Computed values

crystal	space group	theory	result
InSnTe	R-3m	vdW-DF3-opt2	conventional cell volume (hexagonal axes, Z = 6) 653.0 Å³
ordered Sn₀.₅Ge₀.₅O₂	I4̄m2	rigid-ion Morse (force field)	conventional cell volume (12 atoms) 140.3 Å³